Computed values

Experiment gives SrBPO5 (P3121) a density of 3.699 g/cm³ (trigonal, X-ray density). Within r2SCAN meta-GGA, stillwellite-type strontium borophosphate is found to have a ρ_calc of 3.75 g/cc, an energy relative to the most stable decomposition products of -25 meV atom⁻¹ and an E_coh of 6.10 eV atom⁻¹. Ta2ThN4 (Cmcm) was studied in r2SCAN meta-GGA, where its ρ_calc equals 12.52 g/cc, its energy relative to the most stable decomposition products equals 106 meV atom⁻¹, its E_coh equals 7.36 eV atom⁻¹ and its DOS at the Fermi level equals 0.19 per eV per atom. IrBaSbF (P4/mmm) was studied in r2SCAN meta-GGA, where its ρ_calc equals 8.58 g/cc, its energy relative to the most stable decomposition products equals 30 meV atom⁻¹, its E_coh equals 5.08 eV atom⁻¹ and its DOS at the Fermi level equals 0.32 per eV per atom. ReAg3O5 (R-3) was studied in r2SCAN meta-GGA, where its ρ_calc equals 6.41 g/cc, its energy relative to the most stable decomposition products equals 157 meV atom⁻¹, its E_coh equals 4.21 eV atom⁻¹ and its DOS at the Fermi level equals 0.10 per eV per atom. Within r2SCAN+U, V2FeMgO8 (P-1) is found to have a ρ_calc of 3.62 g/cc. When IrS2 (orthorhombic, Pnma) is measured, the density is 8.43 g/cm³. IrS2 (P42/mnm) was studied in r2SCAN meta-GGA, where its ρ_calc equals 8.033 g/cc, its mean nearest-neighbour distance equals 2.332 Å, its unit-cell parameter a equals 5.355 Å, its c-axis length equals 3.695 Å and its average S-site bond length (3 nearest neighbors) equals 2.345 Å. Within r2SCAN meta-GGA, La5Cr3Tc3O18 (P1) is found to have a ρ_calc of 6.64 g/cc, an energy relative to the most stable decomposition products of 30 meV atom⁻¹ and an E_coh of 6.26 eV atom⁻¹. Within r2SCAN meta-GGA, VNiSn (P63/mmc) is found to have a ρ_calc of 8.27 g/cc, an E_coh of 4.34 eV atom⁻¹ and a DOS at the Fermi level of 0.71 per eV per atom. Within r2SCAN+U, cryolite-type trisodium hexafluorochromate is found to have a ρ_calc of 3.21 g/cc and an energy relative to the most stable decomposition products of -40 meV atom⁻¹. In2Se2S (Cm) was studied in r2SCAN+rVV10, where its ρ_calc equals 5.51 g/cc, its energy relative to the most stable decomposition products equals 18 meV atom⁻¹ and its E_coh equals 3.44 eV atom⁻¹. silver orthothiophosphate (Pmn21) was studied in r2SCAN+rVV10, where its ρ_calc equals 4.80 g/cc, its energy relative to the most stable decomposition products equals -16 meV atom⁻¹ and its E_coh equals 3.42 eV atom⁻¹. Within r2SCAN+rVV10, Na2AuBi (Cmme) is found to have a ρ_calc of 6.93 g/cc, an energy relative to the most stable decomposition products of 38 meV atom⁻¹ and an E_coh of 2.53 eV atom⁻¹. Within r2SCAN meta-GGA, HfFeCu2S4 (Pc) is found to have a ρ_calc of 5.38 g/cc, an E_coh of 4.66 eV atom⁻¹ and a DOS at the Fermi level of 0.344 per eV per atom. BiTe2 (P-3m1) was studied in r2SCAN meta-GGA, where its ρ_calc equals 7.58 g/cc, its energy relative to the most stable decomposition products equals 136 meV atom⁻¹, its E_coh equals 2.36 eV atom⁻¹ and its DOS at the Fermi level equals 0.74 per eV per atom. RhBa3Se5 (P63/mcm) (without spin polarization) was studied in r2SCAN meta-GGA, where its ρ_calc equals 5.96 g/cc, its E_coh equals 4.33 eV atom⁻¹ and its DOS at the Fermi level equals 0.07 per eV per atom. CuRhEuP2 (P4/nmm) was studied in r2SCAN meta-GGA, where its ρ_calc equals 7.50 g/cc, its energy relative to the most stable decomposition products equals 30 meV atom⁻¹, its E_coh equals 4.58 eV atom⁻¹ and its DOS at the Fermi level equals 0.50 per eV per atom. AlBe2Ni (Fm-3m) was studied in GGA-PBE, where its ρ_calc equals 4.28 g/cc, its energy relative to the most stable decomposition products equals 164 meV atom⁻¹, its E_coh equals 4.13 eV atom⁻¹ and its DOS at the Fermi level equals 0.24 per eV per atom. In experiments on SrMoO3 (cubic perovskite, Pm-3m), the density is 6.127 g/cm³ (theoretical density). strontium molybdenum trioxide (P21/m) was studied in r2SCAN+U, where its ρ_calc equals 5.99 g/cc and its energy relative to the most stable decomposition products equals -40 meV atom⁻¹. AuRa (Pm-3m) was studied in r2SCAN meta-GGA, where its ρ_calc equals 10.18 g/cc, its E_coh equals 3.10 eV atom⁻¹ and its DOS at the Fermi level equals 0.884 per eV per atom. CuCrS2 (R3m) was studied in r2SCAN meta-GGA, where its ρ_calc equals 4.57 g/cc, its energy relative to the most stable decomposition products equals 10 meV atom⁻¹ and its E_coh equals 4.09 eV atom⁻¹. Lu2SbO2 (I4/mmm) was studied in r2SCAN+rVV10, where its ρ_calc equals 9.21 g/cc, its energy relative to the most stable decomposition products equals -14 meV atom⁻¹, its E_coh equals 6.48 eV atom⁻¹ and its DOS at the Fermi level equals 0.12 per eV per atom. NiFe2TiO6 (Imma) was studied in r2SCAN+U, where its ρ_calc equals 4.78 g/cc and its energy relative to the most stable decomposition products equals 80 meV atom⁻¹. NbCuTe2 (P21/m) was studied in r2SCAN+rVV10, where its ρ_calc equals 7.67 g/cc, its energy relative to the most stable decomposition products equals 4 meV atom⁻¹, its E_coh equals 4.38 eV atom⁻¹ and its DOS at the Fermi level equals 0.32 per eV per atom. Within r2SCAN meta-GGA, AgRbF6 (R-3) is found to have a ρ_calc of 4.07 g/cc and an energy relative to the most stable decomposition products of -30 meV atom⁻¹.